ZnS0.5625Se0.125Te0.3125/AlAsP (P fraction 0.0625) heterojunction, strained to GaAs (110); HSE06+SOC; valence band offset (ZnS0.5625Se0.125Te0.3125 relative to AlAs0.9375P0.0625): -0.135 eV; calculated band gap E_g of ZnS0.5625Se0.125Te0.3125: 2.043 eV; calculated band gap E_g of AlAs0.9375P0.0625: 1.986 eV